First-principles data

According to r2SCAN meta-GGA, Sc₃Ru₃Sn₂Si (P6̄2m) has a Sc 3d partial density of states at the Fermi level per eV per Sc atom of 0.27, a Ru 4d partial density of states at the Fermi level per eV per Ru atom of 0.39, a Sn 5s partial density of states at the Fermi level per eV per Sn atom of 0.008, a Sn 5p partial density of states at the Fermi level per eV per Sn atom of 0.17 and a Si 3p partial density of states at the Fermi level per eV per Si atom of 0.049.